Simulation summary

According to r2SCAN meta-GGA, double perovskite barium indium tantalate has a maximum directional lattice thermal conductivity at room temperature from the Boltzmann transport equation with r2SCAN of 6.64 W/m-K.
At the HSE06+SOC level, the iridium tin boride Ir6Sn5B2 (space group P-62m) shows an intrinsic conductivity per unit relaxation time (σ/τ) at room temperature of 180 ×10¹⁸ per Ω m s, an intrinsic conductivity per unit relaxation time (σ/τ) at T = 600 K of 190 ×10¹⁸ per Ω m s and an intrinsic conductivity per unit relaxation time (σ/τ) at T = 900 K of 190 ×10¹⁸ per Ω m s.
At the r2SCAN meta-GGA level, ZnAsF5 (space group C2/c) shows a B_0 of 25 GPa.
According to HSE06 hybrid DFT, intermetallic ScZr3Al2 (space group P-4m2) (remark: doubtful: it includes the strain energy of another functional's geometry) has an E_f of -0.26 eV per atom.
At the HSE06 hybrid DFT level, Tl2TcBr6 (space group Fm-3m) shows a computed minimum direct energy gap of 2.44 eV.
According to r2SCAN meta-GGA, the potassium sodium gallium oxide KNa2GaO3 (space group Pnma) has a frequency of the strongest IR mode of 643 cm^-1, a highest infrared intensity among the vibrational modes of 444 km/mol, a total IR intensity of 2703 km/mol and a highest polar longitudinal optical phonon frequency of 761 cm^-1.
At the revTPSS level, theta-CuAl2 (space group I4/mcm) shows a lattice parameter a of 6.020 Å and a lattice parameter c of 4.775 Å. As measured, CuAl2 (I4/mcm) has a = 6.05, c = 4.88 Å (C16).
According to r2SCAN meta-GGA, BaSrAg2Te2F2 (space group P4mm) has an ab-plane effective electron mass of 0.27 m₀ and an electron effective mass m_e* along the c direction of 0.37 m₀.
At the PET-OMAD-S (machine-learned potential) level, the tin germanide SnGe (space group P63mc) shows an atomic volume of 28.5 Å3/atom.
According to HSE06 hybrid DFT, GeSi (space group P21) has a computed minimum direct energy gap of 1.12 eV and a computed band gap with SOC of 0.95 eV. In experiments on Si0.5Ge0.5 (alloy, amorphous), the optical gap is 1.45 eV (film, hydrogenated a-Si,Ge:H, about 50 at.% Ge, glow discharge, Tauc plot).
According to r2SCAN meta-GGA, intermetallic Ni8RuPt2 (space group P-1) has a ρ × λ (worst axis) of 11.6 ×10⁻¹⁶ Ω m² and a spin polarisation of the current of 47 %.
According to r2SCAN meta-GGA, intermetallic Mg3ZnGa (space group C2/m) has a C_abs/V of a small sphere in water (400–700 nm) of 7.5 μm²/μm³ and a C_abs/V of a small sphere in water (700–1350 nm) of 3.1 μm²/μm³.
At the r2SCAN meta-GGA level, the titanium nitride Ti7N9 (space group C2/m) shows a D_calc of 4.58 g cm⁻³, an E_compound − E_competing phases of 53 meV atom⁻¹, an E_coh per atom of 6.43 eV per atom and a DOS at the Fermi level of 0.14 per eV per atom.
At the DFT (PBEsol) level, intermetallic ZrPdAuPb (space group F-43m) shows an atomic volume of 19.3 Å3/atom.
At the r²SCAN with HSE06 band edges level, hydrogen in an interstitial position (H_i) in barium aluminum oxide BaAl4O7 (space group Pnma) (at the allowed chemical potentials that minimize its formation energy) (remark: further charges may be stable) shows a ΔE_f(q = +1) with the Fermi energy at the VBM of -2.36 eV and a ΔE_f(q = -1) with the Fermi energy at the VBM of 6.10 eV.
According to r2SCAN meta-GGA, a dilute Ti solute on Pd's site in Pd3B (space group Pnma) has a solution energy at the solubility limit of 0.97 eV and a relaxation volume ΔV_rel of 0.6 Å³ per solute atom.